crystal; symmetry; case; method; remark; result
As2S2Se; P21/c; sheet, 1-layer slab; GLLB-SC; -; reciprocal of the direction-averaged inverse hole effective mass 1.422 m₀
C4H4I2ZnN2; C2/c; -; DFT (LDA); -; reciprocal of the direction-averaged inverse hole effective mass 0.644 m₀
CdPbCaO2Cl2; Cm; -; DFT-HSE06; doubtful; reciprocal of the direction-averaged inverse hole effective mass 1.038 m₀
Sr2MgS3; P-3m1; -; WC; -; "reciprocal of the direction-averaged inverse hole effective mass 0.498 m₀; modulus of rigidity (Hill average) 34.72 GPa; Hill Young's modulus E_H 87.01 GPa; stiffness matrix element C11 98.27 GPa; stiffness matrix element C12 37.77 GPa"
BiIn2Ni4Ti4Sb; I-4; -; HISS; -; "reciprocal of the direction-averaged inverse hole effective mass 0.713 m₀; modulus of rigidity (Hill average) 72.15 GPa; Hill Young's modulus E_H 185.1 GPa; highest Gamma-point phonon wavenumber of the calculated cell 272.7 1/cm; mixing energy relative to Ti2Ni2InSb and Ti2Ni2InBi in the I-42d structure 0.803 meV atom⁻¹; Poisson's ratio (Voigt–Reuss–Hill average) 0.282"
ordered AlP0.25As0.75; P-4m2; -; DFT-r2SCAN; -; "reciprocal of the direction-averaged inverse hole effective mass 0.290 m₀; modulus of rigidity (Hill average) 46.86 GPa; Hill Young's modulus E_H 117.6 GPa; stiffness matrix element C11 151.7 GPa; stiffness matrix element C12 29.92 GPa"
PdRb2SSe; Imm2; -; DFT-PBEsol; doubtful; reciprocal of the direction-averaged inverse hole effective mass 1.429 m₀
C4H4I2HgN2; C2/c; -; GLLB-SC; doubtful; reciprocal of the direction-averaged inverse hole effective mass 0.911 m₀
CaS2; Pna21; -; DFT-HSE06; doubtful; reciprocal of the direction-averaged inverse hole effective mass 0.733 m₀
Sr2PtH4; I4/mmm; -; DFT-PBEsol; -; "reciprocal of the direction-averaged inverse hole effective mass 0.538 m₀; modulus of rigidity (Hill average) 26.89 GPa; Hill Young's modulus E_H 67.91 GPa; stiffness matrix element C11 90.69 GPa; stiffness matrix element C12 25.49 GPa"
ScGa5InN7; R3m; -; DFT-PBEsol; -; "reciprocal of the direction-averaged inverse hole effective mass 0.641 m₀; modulus of rigidity (Hill average) 69.45 GPa; Hill Young's modulus E_H 183.2 GPa; stiffness matrix element C11 297.3 GPa; stiffness matrix element C12 112.5 GPa"
Cs4Zn4As3P; Imm2; -; DFT-PBEsol; -; "reciprocal of the direction-averaged inverse hole effective mass 0.111 m₀; modulus of rigidity (Hill average) 23.15 GPa; Hill Young's modulus E_H 56.73 GPa; highest Gamma-point phonon wavenumber of the calculated cell 304.0 1/cm; mixing energy relative to CsZnP and CsZnAs in the P63/mmc structure 2.738 meV atom⁻¹; Poisson's ratio (Voigt–Reuss–Hill average) 0.225"
Al4GeSb2Se; I-42m; -; DFT (LDA); -; reciprocal of the direction-averaged inverse hole effective mass 0.201 m₀
In2Ba2O5; P4/mmm; -; DFT-r2SCAN; doubtful; reciprocal of the direction-averaged inverse hole effective mass 0.827 m₀
HgNa4P2; R-3m; uniaxial [0001] strain of -0.75%; PBEsol+D3(BJ); -; reciprocal of the direction-averaged inverse hole effective mass 0.731 m₀
PbSr2O4; I4/mmm; -; DFT-PBEsol; -; reciprocal of the direction-averaged inverse hole effective mass 1.424 m₀